Task: estimate the r2SCAN+rVV10, without spin-orbit coupling, averaged at 300 K, over all directions result for ordered Ga0.5Al0.5SiAs (P6_3mc).
Answer: avg. mh* 0.63 m₀